Calculated properties

BaCoPuO6 (P-31c); r2SCAN+U; basal-plane hole effective mass: 2.7 mₑ; m_h* (∥ c): 1.9 mₑ
KBaLaF6 (P-6); r2SCAN; basal-plane hole effective mass: 11 mₑ; m_h* (∥ c): 8.5 mₑ
barium phosphate (R-3m); r2SCAN; basal-plane hole effective mass: 4.9 mₑ; m_h* (∥ c): 1.8 mₑ
Ca2NCl (R-3m); r2SCAN; basal-plane hole effective mass: 4.0 mₑ; m_h* (∥ c): 28 mₑ
MoO2(NO3)2 (P21/c); r2SCAN+rVV10; hole effective mass along [010]: 1.8 mₑ; m_h* (∥ c): 24 mₑ
MgGeS3 (P2_1/c); r2SCAN+rVV10; m_h* (∥ c): 0.65 mₑ; hole effective mass along [010]: 2.0 mₑ; effective hole mass m_h along the reciprocal axis a*: 26 mₑ
CaMo2O4 (Cm); r2SCAN+U; hole effective mass along [010]: 1.9 mₑ; effective hole mass parallel to a: 8.0 mₑ
KNa2RhH6 (P-3m1); r2SCAN; basal-plane hole effective mass: 27 mₑ; m_h* (∥ c): 25 mₑ